Calculated properties

| Compound | Symmetry | Theory | Result |
|---|---|---|---|
| Ba3CaW2O6F8 | P1 | PET-OMat-S (machine-learned potential) | conventional cell volume 318.4 Å³; number of formula units Z 1; volume per atom 15.92 Å³ |
| orthorhombic cobalt palladium nickel silicide CoPdNiSi6 | Imm2 | PET-OMat-S (machine-learned potential) | cell volume V 251.4 Å³; number of atoms in the cell 18; volume per atom 13.96 Å³ |
| BiSb | R3m | PBE+D3(BJ) | unit cell volume (hexagonal axes) 197.6 Å³; number of atoms in the cell 6; volume per atom 32.93 Å³ |
| monoclinic GaIn5P4Sb2 | Pm | PET-OMAD-S (machine-learned potential) | conventional cell volume (12 atoms) 327.3 Å³ |
| BaPbO3 | Imma | DFT-LDA | unit cell volume (Z = 4) 311.1 Å³; volume per atom 15.55 Å³ |
| hexagonal CdFGeKO3 | P-6m2 | LAK | volume of the unit cell (Z = 1) 123.0 Å³ |
| trigonal calcium strontium scandium oxide CaSrSc4O8 | P-31m | r²SCAN | cell volume 229.3 Å³; number of atoms in the cell 14 |
| monoclinic intermetallic Ag8Al3Ga3 | Pm | PET-MAD-S 1.6 (machine-learned potential) | conventional cell volume 235.3 Å³; number of formula units Z 1 |
| TaNiGe2Si2 | F222 | PET-OMat-S (machine-learned potential) | unit cell volume (24 atoms) 356.4 Å³; volume per atom 14.85 Å³ |
| SrIr2P2 | P3221 | SevenNet-l3i5 (machine-learned potential) | cell volume (15 atoms) 285.1 Å³ |
| CoCu2GeAs3 | P4/nmm | r2SCAN+rVV10 | unit cell volume (Z = 2) 230.0 Å³; volume per atom 16.43 Å³ |
| triclinic Ag15AlCd8Ge7Se32Zn | P1 | HSEsol | conventional cell volume 1642 Å³; number of atoms in the cell 64 |